ZnNiP4O12 (C2/c) (at 300 K) was studied in r2SCAN+U, where its C_V per unit volume equals 2.26 MJ/(m³ K). Within r²SCAN, rhombohedral Bi2O6SnSr (R3) (300 K) is found to have a C_V per unit volume of 2.24 MJ/(m³ K) and a third-order force as a percentage of the second-order force for classical thermal displacements of 16.